Calculated properties

MgPt5P (P4/mmm)
functional: r²SCAN
G: 81.8 GPa
Young's modulus of elasticity: 218 GPa
negative ratio of transverse to axial strain: 0.33
calculated density: 16.1 g/cm^3
K: 218 GPa
elastic anisotropy (universal index): 0.62

NaV(SO4)F2 (P21/m)
functional: r²SCAN+U
calculated smallest direct band-gap energy E_g,dir: 2.06 eV

Li7SbO6 (P1)
functional: r²SCAN shifted to the HSE06 gap
absorption threshold for vertical transitions at α = 1 μm⁻¹: 5.83 eV
calculated onset–gap separation (E_onset − E_gap): 0.20 eV
absorption threshold for vertical transitions at α = 10 μm⁻¹: 6.32 eV
absorption coefficient at 589 nm from direct transitions: 0.00 per μm
theoretical maximum power conversion efficiency of a 0.5 μm thick solar cell from direct absorption: 0.0 %

BaSr2Si3O9 (P-1), T = 600 K
functional: r²SCAN
lattice contribution to the thermal conductivity: 1.0 W/m·K
lattice thermal conductivity without isotope scattering: 1.0 W/m·K
polycrystalline lattice thermal conductivity (100 nm grain size): 0.95 W/m·K
lattice contribution to the thermal diffusivity: 0.41 mm²/s
isochoric heat capacity per unit volume: 2.54 MJ/(m³ K)
heat-capacity-weighted anharmonic linewidth-to-frequency ratio in percent: 5.1